Calculated properties

r²SCAN+U predicts that LaMnO4 in P2_1/c, #14 has a vibrational entropy (50 K) of 10.8 J/(mol K), a vibrational entropy (100 K) of 38.4 J/(mol K), a vibrational entropy (200 K) of 91.2 J/(mol K), a vibrational entropy (298 K) of 133.2 J/(mol K), a vibrational entropy (600 K) of 222.6 J/(mol K) and a vibrational entropy (1000 K) of 294.6 J/(mol K).
r2SCAN meta-GGA gives BaAl4As2O12 in I4/m, #87 a vibrational entropy (50 K) of 11 J/(mol K), a vibrational entropy (100 K) of 44 J/(mol K), a vibrational entropy (200 K) of 142 J/(mol K), a vibrational entropy (298 K) of 249 J/(mol K), a vibrational entropy (600 K) of 511 J/(mol K) and a vibrational entropy (1000 K) of 735 J/(mol K).
r2SCAN meta-GGA predicts that Zr3Pd4Bi4 in I-42m, #121 has a vibrational entropy (50 K) of 58 J/(mol K), a vibrational entropy (100 K) of 168 J/(mol K), a vibrational entropy (200 K) of 329 J/(mol K), a vibrational entropy (298 K) of 432 J/(mol K), a vibrational entropy (600 K) of 620 J/(mol K) and a vibrational entropy (1000 K) of 760 J/(mol K).
r²SCAN+rVV10 gives CsGaS3 in P2_1/c, #14 a vibrational entropy (50 K) of 36.0 J/(mol K), a vibrational entropy (100 K) of 78.0 J/(mol K), a vibrational entropy (200 K) of 140.0 J/(mol K), a vibrational entropy (298 K) of 183.0 J/(mol K), a vibrational entropy (600 K) of 265.5 J/(mol K) and a vibrational entropy (1000 K) of 328.5 J/(mol K).
r²SCAN+rVV10 predicts that C8H7BrO in Cc, #9 has a vibrational entropy (50 K) of 36 J/(mol K), a vibrational entropy (100 K) of 78 J/(mol K), a vibrational entropy (200 K) of 148 J/(mol K), a vibrational entropy (298 K) of 204 J/(mol K), a vibrational entropy (600 K) of 354 J/(mol K) and a vibrational entropy (1000 K) of 508 J/(mol K).
r²SCAN+rVV10 gives gadolinium sesquichloride (Gd2Cl3) in C2/m, #12 a vibrational entropy (50 K) of 23.0 J/(mol K), a vibrational entropy (100 K) of 67.5 J/(mol K), a vibrational entropy (200 K) of 137.0 J/(mol K), a vibrational entropy (298 K) of 183.5 J/(mol K), a vibrational entropy (600 K) of 268.5 J/(mol K) and a vibrational entropy (1000 K) of 331.5 J/(mol K).
r2SCAN meta-GGA predicts that BaGa2B2O7 in Cmcm has a vibrational entropy (50 K) of 18 J/(mol K), a vibrational entropy (100 K) of 61 J/(mol K), a vibrational entropy (200 K) of 145 J/(mol K), a vibrational entropy (298 K) of 216 J/(mol K), a vibrational entropy (600 K) of 376 J/(mol K) and a vibrational entropy (1000 K) of 515 J/(mol K).
r²SCAN+rVV10 predicts that Au2TeS in Cm, #8 has a vibrational entropy (50 K) of 36.8 J/(mol K), a vibrational entropy (100 K) of 76.4 J/(mol K), a vibrational entropy (200 K) of 132.0 J/(mol K), a vibrational entropy (298 K) of 168.8 J/(mol K), a vibrational entropy (600 K) of 236.4 J/(mol K) and a vibrational entropy (1000 K) of 287.2 J/(mol K).
r2SCAN meta-GGA predicts that Na2BeB2O5 in C2/c, #15 has a vibrational entropy (50 K) of 8 J/(mol K), a vibrational entropy (100 K) of 36 J/(mol K), a vibrational entropy (200 K) of 97 J/(mol K), a vibrational entropy (298 K) of 150 J/(mol K), a vibrational entropy (600 K) of 277 J/(mol K) and a vibrational entropy (1000 K) of 390 J/(mol K).
r²SCAN+rVV10 gives Cs2PdI6 in Fm-3m a vibrational entropy (50 K) of 128.7 J/(mol K), a vibrational entropy (100 K) of 252.0 J/(mol K), a vibrational entropy (200 K) of 396.9 J/(mol K), a vibrational entropy (298 K) of 484.2 J/(mol K), a vibrational entropy (600 K) of 639.9 J/(mol K) and a vibrational entropy (1000 K) of 754.2 J/(mol K).
r2SCAN meta-GGA gives BaCu2O2 in I41/amd a vibrational entropy (50 K) of 23.5 J/(mol K), a vibrational entropy (100 K) of 62.5 J/(mol K), a vibrational entropy (200 K) of 119.5 J/(mol K), a vibrational entropy (298 K) of 160.0 J/(mol K), a vibrational entropy (600 K) of 239.5 J/(mol K) and a vibrational entropy (1000 K) of 301.5 J/(mol K).
r2SCAN meta-GGA predicts that fluorite-type AuIn2 has a vibrational entropy (50 K) of 27.6 J/(mol K), a vibrational entropy (100 K) of 65.1 J/(mol K), a vibrational entropy (200 K) of 112.2 J/(mol K), a vibrational entropy (298 K) of 141.3 J/(mol K), a vibrational entropy (600 K) of 193.2 J/(mol K) and a vibrational entropy (1000 K) of 231.3 J/(mol K).
r2SCAN meta-GGA predicts that L21 Rh2MnGe has a vibrational entropy (50 K) of 8.4 J/(mol K), a vibrational entropy (100 K) of 37.2 J/(mol K), a vibrational entropy (200 K) of 89.6 J/(mol K), a vibrational entropy (298 K) of 125.6 J/(mol K), a vibrational entropy (600 K) of 193.2 J/(mol K) and a vibrational entropy (1000 K) of 243.6 J/(mol K).
r2SCAN meta-GGA predicts that double perovskite NaPr2IrO6 has a vibrational entropy (50 K) of 18 J/(mol K), a vibrational entropy (100 K) of 61 J/(mol K), a vibrational entropy (200 K) of 148 J/(mol K), a vibrational entropy (298 K) of 221 J/(mol K), a vibrational entropy (600 K) of 375 J/(mol K) and a vibrational entropy (1000 K) of 498 J/(mol K).
r²SCAN+rVV10 predicts that BaV2F12 in C2, #5 has a vibrational entropy (50 K) of 50 J/(mol K), a vibrational entropy (100 K) of 130 J/(mol K), a vibrational entropy (200 K) of 273 J/(mol K), a vibrational entropy (298 K) of 382 J/(mol K), a vibrational entropy (600 K) of 612 J/(mol K) and a vibrational entropy (1000 K) of 796 J/(mol K).
r²SCAN+rVV10 predicts that CuMn2InSe4 in I-42m, #121 has a vibrational entropy (50 K) of 49.6 J/(mol K), a vibrational entropy (100 K) of 122.4 J/(mol K), a vibrational entropy (200 K) of 233.6 J/(mol K), a vibrational entropy (298 K) of 308.0 J/(mol K), a vibrational entropy (600 K) of 444.0 J/(mol K) and a vibrational entropy (1000 K) of 544.8 J/(mol K).
r²SCAN+rVV10 predicts that Ag3InGa2Se6 in I-4, #82 has a vibrational entropy (50 K) of 103 J/(mol K), a vibrational entropy (100 K) of 222 J/(mol K), a vibrational entropy (200 K) of 394 J/(mol K), a vibrational entropy (298 K) of 505 J/(mol K), a vibrational entropy (600 K) of 709 J/(mol K) and a vibrational entropy (1000 K) of 862 J/(mol K).
r2SCAN meta-GGA predicts that Ti3O3N2 in Cmcm, #63 has a vibrational entropy (50 K) of 4.0 J/(mol K), a vibrational entropy (100 K) of 22.4 J/(mol K), a vibrational entropy (200 K) of 74.4 J/(mol K), a vibrational entropy (298 K) of 124.8 J/(mol K), a vibrational entropy (600 K) of 240.8 J/(mol K) and a vibrational entropy (1000 K) of 336.8 J/(mol K).
r2SCAN meta-GGA gives MgZrN2 in R-3m, #166 a vibrational entropy (50 K) of 2.0 J/(mol K), a vibrational entropy (100 K) of 12.0 J/(mol K), a vibrational entropy (200 K) of 40.4 J/(mol K), a vibrational entropy (298 K) of 67.6 J/(mol K), a vibrational entropy (600 K) of 127.6 J/(mol K) and a vibrational entropy (1000 K) of 176.0 J/(mol K).
r2SCAN meta-GGA predicts that clinoenstatite (magnesium metasilicate) (MgSiO3) in P2_1/c, #14 has a vibrational entropy (50 K) of 1.5 J/(mol K), a vibrational entropy (100 K) of 10.0 J/(mol K), a vibrational entropy (200 K) of 37.0 J/(mol K), a vibrational entropy (298 K) of 65.0 J/(mol K), a vibrational entropy (600 K) of 131.5 J/(mol K) and a vibrational entropy (1000 K) of 190.0 J/(mol K). In the lab, MgSiO3 (P21/c) shows a standard entropy of 67.8 J/(mol K) (clinoenstatite, 298.15 K, calorimetry).
r²SCAN+U gives MgNiO2 in I4_1/amd, #141 a vibrational entropy (50 K) of 1.2 J/(mol K), a vibrational entropy (100 K) of 8.8 J/(mol K), a vibrational entropy (200 K) of 36.4 J/(mol K), a vibrational entropy (298 K) of 63.6 J/(mol K), a vibrational entropy (600 K) of 123.6 J/(mol K) and a vibrational entropy (1000 K) of 172.4 J/(mol K).
r2SCAN meta-GGA predicts that ZrSnO4 in I-4m2, #119 has a vibrational entropy (50 K) of 6.0 J/(mol K), a vibrational entropy (100 K) of 25.2 J/(mol K), a vibrational entropy (200 K) of 70.8 J/(mol K), a vibrational entropy (298 K) of 111.0 J/(mol K), a vibrational entropy (600 K) of 200.4 J/(mol K) and a vibrational entropy (1000 K) of 273.0 J/(mol K).
r²SCAN+rVV10 gives silicon monotelluride (SiTe) in Cmc2_1, #36 a vibrational entropy (50 K) of 12.2 J/(mol K), a vibrational entropy (100 K) of 28.0 J/(mol K), a vibrational entropy (200 K) of 51.6 J/(mol K), a vibrational entropy (298 K) of 68.4 J/(mol K), a vibrational entropy (600 K) of 101.2 J/(mol K) and a vibrational entropy (1000 K) of 126.2 J/(mol K).
r2SCAN meta-GGA gives Pd7Se4 in P2_12_12, #18 a vibrational entropy (50 K) of 54 J/(mol K), a vibrational entropy (100 K) of 157 J/(mol K), a vibrational entropy (200 K) of 315 J/(mol K), a vibrational entropy (298 K) of 417 J/(mol K), a vibrational entropy (600 K) of 604 J/(mol K) and a vibrational entropy (1000 K) of 744 J/(mol K).